First-principles data

At the r2SCAN+rVV10 level, Be1 Sb2 Sr2 (P42/mcm) shows a unit cell volume of 297.0 Å³ and a number of atoms in the cell of 10.

According to r2SCAN+rVV10, Mn3CrSe8 (R-3m) has a unit cell volume (hexagonal axes, 36 atoms) of 768.6 Å³.

At the TM level, Ni1 Si2 Ta2 (P4/mbm) shows a unit cell volume (Z = 2) of 140.6 Å³.

According to r2SCAN+rVV10, K1 Li1 Te2 (C2) has a unit cell volume of 250.6 Å³, a number of formula units Z of 2 and a volume per atom of 31.32 Å³.

At the r2SCAN+rVV10 level, Ge1 Te6 V1 (C2/m) shows a unit cell volume (32 atoms) of 946.2 Å³.

At the r²SCAN level, KAgMo6S6 (P-6) shows a unit cell volume of 296.5 Å³ and a number of formula units Z of 1.

According to PET-OMat-S (machine-learned potential), C1 Ge4 Pb1 Si3 Sn1 (Cm) has a unit cell volume (20 atoms) of 442.2 Å³.

At the r²SCAN level, C2 N1 O1 Zr4 (R-3m) shows a unit cell volume (hexagonal axes) of 302.9 Å³ and a number of formula units Z of 3.

According to LDA, α-AlF3 has a unit cell volume (hexagonal axes, 24 atoms) of 246.5 Å³.

At the SevenNet-0 (machine-learned potential) level, S2 Si1 (C2) shows a unit cell volume of 679.4 Å³ and a number of formula units Z of 8.

According to BLYP, C4 Nb1 Ta3 (Cmmm) has a unit cell volume (16 atoms) of 185.7 Å³.

According to r2SCAN+U, Ag1 O5 V2 (Pna21) has a unit cell volume (64 atoms) of 872.3 Å³.

According to PET-MAD-S 1.6 (machine-learned potential), Sb3 Se2 (C2/m) (remark: doubtful) has a unit cell volume of 281.9 Å³ and a number of formula units Z of 2.

At the r2SCAN+SOC level, Cu8PdPt (P4/m) shows a unit cell volume of 122.6 Å³ and a number of atoms in the cell of 10.

At the GGA-PBE level, Bi1 O6 Sc2 Ti1 (R3) shows a unit cell volume (hexagonal axes) of 383.4 Å³ and a number of formula units Z of 3.

At the WC level, C5 Cr6 (C2/m) shows a unit cell volume (Z = 2) of 198.9 Å³.

At the vdW-DF3-opt1 level, Ba1 Bi1 Li1 (P4/nmm) shows a unit cell volume (Z = 2) of 189.1 Å³ and a volume per atom of 31.51 Å³.

According to r²SCAN, Be1 I12 Y6 (P-1) has a unit cell volume (19 atoms) of 755.6 Å³.

According to GGA-PBEsol, trirutile Fe2TeO6 has a unit cell volume of 176.1 Å³ and a number of formula units Z of 2.

At the r²SCAN level, Co4 In3 Zn1 (P4/mmm) shows a unit cell volume (Z = 1) of 110.9 Å³ and a volume per atom of 13.86 Å³.

According to r²SCAN, Al3 N4 Sc1 (Amm2) has a unit cell volume of 182.8 Å³ and a number of atoms in the cell of 16.

According to GGA-PBEsol, Ag4CaSb2 (R-3m) has a unit cell volume (hexagonal axes, Z = 3) of 447.8 Å³.

At the r2SCAN+rVV10 level, Cl6 Os1 Tl2 (C2/m) shows a unit cell volume of 455.6 Å³ and a number of formula units Z of 2.

At the PET-MAD-S 1.6 (machine-learned potential) level, V5Rh6Ni (Immm) shows a unit cell volume (24 atoms) of 318.3 Å³ and a volume per atom of 13.26 Å³.